Calculations on Sr2B5O10H (space group No. 14) with r2SCAN meta-GGA yield an effective electron mass in the b direction of 0.57 m_e, an electron effective mass at 8° from c* of 0.79 m_e and an effective mass m_n* for electrons 8° away from the a axis of 0.86 m_e.
Calculations on KRbPoSe4 (space group No. 8) with r2SCAN+rVV10 yield a m_e* (22° from [101]) of 0.17 m_e, a m_e* (18° from [10−1]) of 2.2 m_e and an effective electron mass in the b direction of 5.8 m_e.
With r2SCAN meta-GGA, we obtain for VTlTeO6 (space group No. 149) an electron effective mass in the ab plane of 0.80 m_e.
With r2SCAN meta-GGA, we obtain for Sr2TaN3 (space group Cmcm) an electron effective mass along c of 0.35 m_e, a m_e* along a of 0.54 m_e and an effective electron mass in the b direction of 1.4 m_e.
With r2SCAN+rVV10, we obtain for ZrNaBr4 (space group No. 10) an electron effective mass along a direction 3° from [001] of 1.7 m_e, an effective electron mass in the b direction of 2.7 m_e and an electron effective mass at 3° from the normal to the bc plane of 16 m_e.
Calculations on WCrYO6 (space group No. 33) with r2SCAN+U yield an electron effective mass along c of 0.69 m_e, a m_e* along a of 3.1 m_e and an effective electron mass in the b direction of 6.8 m_e.
With r2SCAN meta-GGA, we obtain for AgLiF2 (space group No. 12) an electron effective mass along a direction 15° from [001] of 0.58 m_e, an effective electron mass in the b direction of 1.8 m_e and an electron effective mass at 15° from the normal to the bc plane of 1.8 m_e.
Calculations on CuFrCl2 (space group No. 63) with r2SCAN+rVV10 yield a m_e* along a of 0.26 m_e, an effective electron mass in the b direction of 0.33 m_e and an electron effective mass along c of 0.43 m_e.
Calculations on Bi2Sr6O11 (space group No. 1) with r2SCAN meta-GGA yield a conduction-band effective mass 18° off the ac-plane normal of 0.62 m_e, a m_e* (25° from [110]) of 0.67 m_e and an electron effective mass along a direction 13° from [001] of 0.76 m_e.
Calculations on PaKTe2Cl (space group No. 11) with r2SCAN+rVV10 yield an effective electron mass in the b direction of 7.1 m_e and an electron effective mass along a direction 5° from [001] of 25 m_e.
With r2SCAN meta-GGA, we obtain for NbSrAsO6 (space group No. 149) an electron effective mass in the ab plane of 0.59 m_e and an electron effective mass along c of 2.5 m_e.
Calculations on ordered ZrSe1.5S0.5 (space group No. 31) with r2SCAN+rVV10 yield an effective electron mass in the b direction of 0.43 m_e and a m_e* along a of 0.72 m_e.
Calculations on Ga2AuLiSe4 (space group No. 82) with r2SCAN meta-GGA yield an electron effective mass in the ab plane of 0.14 m_e and an electron effective mass along c of 0.16 m_e.
With r2SCAN meta-GGA, we obtain for PuZnNaO5 (space group No. 15) a m_e* (8° from [101]) of 1.6 m_e, an effective electron mass in the b direction of 4.7 m_e and a conduction-band effective mass along the [10−1] axis of 8.3 m_e.
Calculations on IrNbS4 (space group No. 31) with r2SCAN+rVV10 yield a m_e* along a of 0.46 m_e, an effective electron mass in the b direction of 5.0 m_e and an electron effective mass along c of 17 m_e.
Calculations on Bi2TeSeCl2 (space group No. 156) with r2SCAN+rVV10 yield an electron effective mass in the ab plane of 0.27 m_e and an electron effective mass along c of 8.9 m_e.